Calculated properties

According to PET-OMAD-S (machine-learned potential), rock-salt tin monophosphide (space group Fm-3m) has a conventional cell volume of 167.3 Å³ and a number of atoms in the cell of 8.
At the DFT (r2SCAN) level, Cu<sub>6</sub>BaAs<sub>4</sub> (space group I4/mmm) shows a volume of the conventional unit cell of 392.3 Å³ and a number of formula units Z of 2.
According to DFT (PBEsol), Ni<sub>6</sub>Nb<sub>7</sub> (space group R-3m) has a conventional cell volume (hexagonal axes) of 546.4 Å³ and a number of atoms in the cell of 39.
At the DFT (LDA) level, BaTiAs2O8 (space group P-3) shows a cell volume V (Z = 1) of 164.3 Å³.
According to DFT (PBE), Al<sub>3</sub>Ni<sub>3</sub>Zr<sub>2</sub>Hf (space group Amm2) has a unit cell volume of 287.2 Å³, a number of atoms in the cell of 18 and a volume per atom of 15.96 Å³.
According to WC, MgSnO2 (space group R-3m) has a volume of the conventional unit cell (hexagonal axes, Z = 3) of 153.8 Å³.
At the SevenNet-l3i5+D3(BJ) (machine-learned potential) level, ordered Rb0.8K0.2F (space group I4/mmm, #139) shows a unit cell volume (20 atoms) of 441.0 Å³.
According to r2SCAN+rVV10, V<sub>2</sub>Zr<sub>3</sub>As<sub>3</sub> (space group P4/nmm) has a unit-cell volume of 278.1 Å³ and a number of formula units Z of 2.
At the r2SCAN+SOC level, Sc2N (space group P63mc) shows a volume of the unit cell (Z = 2) of 96.34 Å³.
According to DFT (r2SCAN), Co<sub>5</sub>HfSc<sub>2</sub>B<sub>2</sub> (space group P4/mbm) has a volume of the unit cell of 239.4 Å³ and a number of atoms in the cell of 20.
According to DFT (r2SCAN), WTiLi<sub>2</sub>O<sub>6</sub> (space group Pnn2) has a unit cell volume (20 atoms) of 207.4 Å³.
At the PET-OMAD-S (machine-learned potential) level, Sn<sub>4</sub>Zn<sub>3</sub>MgSc<sub>4</sub> (space group Imm2) shows a unit cell volume of 476.1 Å³ and a number of formula units Z of 2.
According to HSE12, Fe3Al2Si (space group P4/mmm) (remark: doubtful) has a cell volume (Z = 1) of 69.76 Å³.
At the DFT (r2SCAN) level, Ir<sub>2</sub>La<sub>5</sub>Ge<sub>5</sub> (space group C2/m) shows a volume of the unit cell of 601.7 Å³, a number of atoms in the cell of 24 and a volume per atom of 25.07 Å³.
At the r2SCAN+rVV10 level, AlGa<sub>6</sub>Cd (space group Pm) shows a unit cell volume of 158.1 Å³, a number of atoms in the cell of 8 and a volume per atom of 19.76 Å³.
At the DFT (r2SCAN) level, SrGe2P2 (space group P42mc) shows a unit cell volume (Z = 4) of 472.2 Å³.
At the DFT (r2SCAN) level, Pb<sub>2</sub>Ca<sub>3</sub>O<sub>7</sub> (space group Cmc2<sub>1</sub>) shows a volume of the unit cell of 679.2 Å³ and a number of atoms in the cell of 48.
According to DFT (r2SCAN), Ti<sub>2</sub>LaAgO<sub>6</sub> (space group R32) has a unit cell volume (hexagonal axes, Z = 3) of 349.8 Å³.
At the r2SCAN+rVV10 level, Bi<sub>4</sub>Sb<sub>3</sub>Te (space group Pm) shows a volume of the conventional unit cell of 260.4 Å³ and a number of formula units Z of 1.
According to LAK, NbAu (space group P4/mmm) has a volume of the conventional unit cell of 36.39 Å³ and a number of formula units Z of 1.
At the PET-OMat-S (machine-learned potential) level, Rb4ZrTiSb4 (space group I222) shows a volume of the conventional unit cell of 863.9 Å³ and a number of formula units Z of 2.
According to DFT (r2SCAN), SrPt3P (space group P4mm) has a volume of the unit cell of 91.70 Å³ and a number of atoms in the cell of 5.
According to DFT (PBE), InGaSbAs (space group R3m) has a unit-cell volume (hexagonal axes) of 360.8 Å³, a number of formula units Z of 3 and a volume per atom of 30.07 Å³.
According to DFT (PBE), Pb<sub>4</sub>Mn<sub>8</sub>Y<sub>3</sub> (space group P6<sub>3</sub>mc) has a unit cell volume (30 atoms) of 582.6 Å³.
At the DFT (PBEsol) level, CuCdY (space group I4mm) shows a cell volume V (6 atoms) of 120.0 Å³.
At the DFT (r2SCAN) level, Mo5Si2As (space group Fmmm) shows a unit cell volume of 925.4 Å³ and a number of formula units Z of 8.
According to hybrid DFT (HSE06), Mn<sub>2</sub>LaSi<sub>2</sub> (space group I4/mmm) (remark: doubtful) has a volume of the conventional unit cell of 195.6 Å³ and a number of formula units Z of 2.
At the rev-vdW-DF2 level, Nb<sub>2</sub>O<sub>4</sub>IBr (space group Pm) shows a unit cell volume (8 atoms) of 147.4 Å³.
At the PET-MAD-S 1.6 (machine-learned potential) level, Tl<sub>2</sub>AsPF<sub>8</sub> (space group C2) shows a conventional cell volume of 440.0 Å³ and a number of formula units Z of 2.
According to MS1, Mg2MoInO6 (space group R3) has a unit cell volume (hexagonal axes, Z = 3) of 336.2 Å³.
According to DFT (r2SCAN), Ru<sub>2</sub>P<sub>2</sub>SeS (space group P2<sub>1</sub>) has a volume of the conventional unit cell (12 atoms) of 188.7 Å³.
At the BEEF-vdW level, AuCu3-type uranium trialuminide shows a unit-cell volume of 78.96 Å³, a number of atoms in the cell of 4 and a volume per atom of 19.74 Å³.